DFT results

Crystal	Space group	System	Functional	Remark	Result	experiment
rock-salt BaTe	-	+0.75% uniaxial strain along [110]	PBEsol on HSE06 bands + spin-orbit coupling	-	electron mobility at 300 K (mean over directions) 55.99 cm²/(V s); electron mobility at 300 K (along the stress) 56.09 cm²/(V s); electron mobility at 300 K (across the stress, on average) 55.93 cm²/(V s); hole mobility at 300 K (mean over directions) 39.48 cm²/(V s); hole mobility at 300 K (along the stress) 37.69 cm²/(V s); hole mobility at 300 K (across the stress, on average) 40.38 cm²/(V s)	-
zinc-blende BN	-	at 4 GPa	PBEsol on HSE06 bands + spin-orbit coupling	-	electron mobility at 300 K (mean over directions) 1239 cm²/(V s); hole mobility at 300 K (mean over directions) 368.9 cm²/(V s)	BN (cubic, F-43m): hole mobility 500 cm²/(V s) (300 K, p-type, acceptor concentration 5e18 cm-3); BN (cubic, F-43m) at ambient pressure: electron mobility 200 cm²/(V s) (300 K)
YGaN₂	P-4m2	-3% biaxial strain in the (001) plane	PBEsol on HSE06 bands + spin-orbit coupling	doubtful	electron mobility at 300 K (mean over directions) 303.1 cm²/(V s); electron mobility at 300 K (in the strained plane, on average) 280.2 cm²/(V s); electron mobility at 300 K (normal to the strained plane) 348.8 cm²/(V s); hole mobility at 300 K (mean over directions) 33.98 cm²/(V s); hole mobility at 300 K (in the strained plane, on average) 22.16 cm²/(V s); hole mobility at 300 K (normal to the strained plane) 57.60 cm²/(V s)	-
B3 ZnO	-	+2% uniaxial strain along [001]	PBEsol on HSE06 bands + spin-orbit coupling	-	electron mobility at 300 K (mean over directions) 318.4 cm²/(V s); electron mobility at 300 K (along the stress) 318.3 cm²/(V s); electron mobility at 300 K (across the stress, on average) 318.4 cm²/(V s)	unstrained ZnO (wurtzite, P63mc): electron mobility 200 cm²/(V s) (bulk)
ordered Mg₀.₅Zn₀.₅O	P-4m2	+1% biaxial strain in the (100) plane	PBEsol on HSE06 bands + spin-orbit coupling	-	electron mobility at 300 K (mean over directions) 195.8 cm²/(V s); electron mobility at 300 K (in the strained plane, on average) 199.4 cm²/(V s); electron mobility at 300 K (normal to the strained plane) 188.4 cm²/(V s)	-
1T-SnS₂	-	+0.5% biaxial strain in the (0001) plane	PBEsol on HSE06 bands + spin-orbit coupling	-	electron mobility at 300 K (mean over directions) 74.00 cm²/(V s); electron mobility at 300 K (in the strained plane, on average) 77.81 cm²/(V s); electron mobility at 300 K (normal to the strained plane) 66.37 cm²/(V s); hole mobility at 300 K (mean over directions) 18.07 cm²/(V s); hole mobility at 300 K (in the strained plane, on average) 5.891 cm²/(V s); hole mobility at 300 K (normal to the strained plane) 42.42 cm²/(V s)	unstrained SnS2 (P-3m1): electron mobility 50 cm²/(V s) (single crystal)
SrGaGeH	P3m1	+1.5% biaxial strain in the (0001) plane	PBEsol on HSE06 bands + spin-orbit coupling	-	electron mobility at 300 K (mean over directions) 205.3 cm²/(V s); electron mobility at 300 K (in the strained plane, on average) 281.7 cm²/(V s); electron mobility at 300 K (normal to the strained plane) 52.45 cm²/(V s); hole mobility at 300 K (mean over directions) 395.9 cm²/(V s); hole mobility at 300 K (in the strained plane, on average) 439.7 cm²/(V s); hole mobility at 300 K (normal to the strained plane) 308.3 cm²/(V s)	-
3C-SiC	F-43m	+1.5% uniaxial strain along [111]	PBEsol on HSE06 bands + spin-orbit coupling	-	electron mobility at 300 K (mean over directions) 1930 cm²/(V s); electron mobility at 300 K (along the stress) 2007 cm²/(V s); electron mobility at 300 K (across the stress, on average) 1892 cm²/(V s); hole mobility at 300 K (mean over directions) 234.1 cm²/(V s); hole mobility at 300 K (along the stress) 80.01 cm²/(V s); hole mobility at 300 K (across the stress, on average) 311.2 cm²/(V s)	unstrained SiC (3C, F-43m): electron mobility 1000 cm²/(V s) (low field), hole mobility 40 cm²/(V s) (300 K, maximum)